Calculated properties

## Tl3MnO6 [R-3]
r2SCAN meta-GGA results
Vzz at the Tl nucleus: -14.9 ×10²¹ V/m²
thallium electric field gradient (EFG) asymmetry parameter: 0.85

## Li6CoO4 [P4_2/nmc]
r2SCAN+U results
Vzz at the Co nucleus: 3.80 ×10²¹ V/m²
cobalt electric field gradient (EFG) asymmetry parameter: 0.00
magnitude of the Co quadrupole coupling constant: 38.6 MHz
highest ν_NQR(Co): 8.28 MHz
Vzz at the O nucleus: 2.63 ×10²¹ V/m²
oxygen electric field gradient (EFG) asymmetry parameter: 0.15